With r2SCAN, we obtain for ScZr4Co5 intermetallic in #123 an E above hull of 4 meV atom⁻¹, a cohesive energy of 5.37 eV per atom, a N(EF) of 0.49 per eV per atom, a Sommerfeld constant without mass enhancement of 11.5 mJ/(mol K²) and a crystal density of 7.14 g cm⁻³.
Calculations on Ba3Ag4In2 intermetallic in #12 with r2SCAN yield an E above hull of 69 meV atom⁻¹, a cohesive energy of 2.83 eV per atom, a N(EF) of 0.65 per eV per atom, a Sommerfeld constant without mass enhancement of 13.77 mJ/(mol K²) and a crystal density of 6.43 g cm⁻³.